Ta2Nb4Mo3W3 (Cm) was studied in DFT (PBEsol), where its unit-cell volume equals 392.7 Å³ and its number of atoms in the cell equals 24.
Within DFT (r2SCAN), trigonal Ti8Al4CN3 (P-3m1) is found to have a unit-cell volume of 212.6 Å³, a number of formula units Z of 1 and a volume per atom of 13.29 Å³.
Within rigid-ion Morse (force field), rhombohedral barium aluminum zirconium oxide (BaAl2ZrO6) (R32) is found to have a unit-cell volume (hexagonal axes, 30 atoms) of 327.7 Å³.
covellite CuS (P6_3/mmc) was studied in OFR2, where its unit-cell volume (Z = 6) equals 198.6 Å³.